First-principles data

compound & space group & case & functional & remark & result \\
\hline
BeNiW & Ama2 & H interstitial (Hᵢ) & r2SCAN meta-GGA & - & H–host binding energy for a single guest atom -0.21 eV; ΔV on adding one H atom 2.7 Å³; net spin moment change of the simulation cell after inserting one hydrogen atom 0.00 Bohr magnetons \\
Ta2Nb3C4 & C2/m & interstitial H & r2SCAN meta-GGA & - & H–host binding energy for a single guest atom 0.08 eV; ΔV on adding one H atom 0.2 Å³; net spin moment change of the simulation cell after inserting one hydrogen atom 0.00 Bohr magnetons \\
InNdPt₄ & F4̄3m & H interstitial (Hᵢ) & r2SCAN meta-GGA & 4f moments left out & H–host binding energy for a single guest atom -0.38 eV; ΔV on adding one H atom 4.7 Å³; net spin moment change of the simulation cell after inserting one hydrogen atom 0.00 Bohr magnetons \\
γ-GeN₄Si₂ & - & H interstitial (Hᵢ) & r2SCAN meta-GGA & in a cell of 28 atoms & H–host binding energy for a single guest atom -3.53 eV; ΔV on adding one H atom 3.0 Å³ \\
C₂TaTi & R3̄m & H interstitial (Hᵢ) & r2SCAN meta-GGA & in a cell of 12 atoms & H–host binding energy for a single guest atom -1.32 eV; ΔV on adding one H atom 2.9 Å³ \\